| formula | space group | method | lowest zone-center optical phonon frequency (MLIP, imaginary shown as negative) [cm^-1] | MLIP highest zone-center phonon frequency without the non-analytical correction [cm^-1] | lowest phonon frequency at cell-doubling wavevectors from a machine-learning potential (negative if imaginary) [cm^-1] | MLIP minimum phonon frequency ω_min (negative if imaginary, otherwise 0) [cm^-1] | MLIP maximum phonon frequency [cm^-1] | mean phonon frequency ⟨ω⟩ (MLIP) [cm^-1] |
|---|---|---|---|---|---|---|---|---|
| NbPdO4 | P21/c | PET-OMat, harmonic, on a structure that the potential relaxed and DFT didn't | 25 | 901 | 13 | 0 | 923 | 353 |